Computed values

Calculations on Bi₄Te₃Se₃ in R3̄m with r2SCAN+rVV10 yield a formation energy of -0.4 eV/atom.
With DFT-PBEsol, we obtain for PbAs2O6 in P-31m a hole mass (harmonic mean over directions) of 0.611 m_e.
With hybrid DFT (HSE06), we obtain for Li₄MgSe₃ in Imm2 a formation energy of -1.4 eV/atom.
Calculations on KLaSn₂O₆ in P4/mmm (+0.5% equibiaxial strain in (001)) with DFT-PBE yield an energy relative to the unstrained cell of 0.497 meV/atom and a mean in-plane stress, positive in tension of 1.381 GPa.
Calculations on TiBeSi in P6₃/mmc with DFT-PBEsol yield a rise of the phonon-limited resistivity with temperature at 300 K of 0.43 % per K.
Calculations on KNa₂PO₄ in I4̄2m with DFT (r2SCAN) yield an electronic permittivity of 2.30, a lowest optical vibration of 133 cm⁻¹, a highest vibration at Γ, with the longitudinal shift of 1079 cm⁻¹ and a polar coupling factor 1/ε∞ − 1/ε0 of 0.275.
With DFT-PBEsol, we obtain for Heusler ScCu₂Ga in Fm3̄m a bulk modulus of 120 GPa.
With DFT (r2SCAN), we obtain for orthorhombic CaMoO₃ a density of 5.16 g/cm³, an energy above competing phases of 35 meV/atom, a cohesive energy of 5.86 eV/atom and a states at Fermi level of 0.26 per eV per atom. Experiment gives it a density of 5.171 g/cm³ (perovskite type, X-ray cell volume).